With r2SCAN, we obtain for Ba5O12Ru3 [Pnma] an energy offset ΔE to the next same-spin valence band of 0.00 eV. With r2SCAN+D3(BJ), we obtain for CuIn3La4 [Pmm2] (uniaxial [010] strain of -0.5%) a density of states N(E) averaged over approximately E_F ± 0.2 eV of 0.829 states/eV per atom, an energy difference ΔE with respect to the unstrained lattice of 0.088 meV/atom and a uniaxial stress (tension positive) of -0.188 GPa.